DFT results

LAK gives InGa5P2Sb4 (P3m1) (-1.5% biaxial strain in the (0001) plane) a calculated band gap of 0.00 eV. HSE gives NiTeSe2 (R-3m) a calculated band gap of 0.00 eV. r²SCAN gives MnCuLaSe3 (P2_1/m) a calculated band gap of 1.01 eV. r²SCAN gives Ga7Ge2 (C2/m) a calculated band gap of 0.00 eV.